Simulation summary

Task: estimate the r2SCAN result for LiBa3Ir2O9 [P63/mmc, No. 194].
Answer: mean Ir spin magnetic moment including the spin polarization it induces 2.11 μ_B

Q: What does r2SCAN+rVV10 give for GdSeBr [Pmmn, No. 59]?
A: The mean Gd spin magnetic moment including the spin polarization it induces is 7 μ_B.

Task: estimate the r2SCAN result for Cu2AsO5 [Cmcm].
Answer: mean Cu spin magnetic moment including the spin polarization it induces 1.4 μ_B

Q: What does r2SCAN give for FrGdMnSe3 [Cmcm, No. 63]?
A: The mean Gd spin magnetic moment including the spin polarization it induces is 6.98 μ_B and the mean Mn spin magnetic moment including the spin polarization it induces is 4.87 μ_B.